[PBEsol] Ba2Tl2O5 (space group Ima2): volume of the unit cell (Z = 4) = 646.2 Å³
[HSE06] Rb5AgO2Te (space group P4/mmm): volume of the unit cell (Z = 1) = 311.2 Å³, volume per atom = 34.58 Å³